Calculated properties

Formula  Space group  Method  Result
Ba2LaCu5S6  C2/m  DFT (r2SCAN)  electron mass (along b) 0.42 m_e; electron mass (at 3° from the normal to the bc plane) 0.84 m_e; electron mass (at 3° from c) 4.6 m_e
monoclinic KB₃SeO₇  P2₁/c, no. 14  DFT (r2SCAN)  electron mass (at 3° from a) 2.9 m_e; electron mass (at 3° from the normal to the ab plane) 38 m_e
NaSn2Cl5  Pnnm  r2SCAN+rVV10  electron mass (along c) 0.91 m_e; electron mass (along b) 1.2 m_e; electron mass (along a) 3.6 m_e
trigonal Ba₃Fe₂WO₉  P-3m1, no. 164  r2SCAN+U  electron mass (in the ab plane) 3.2 m_e; electron mass (along c) 7.1 m_e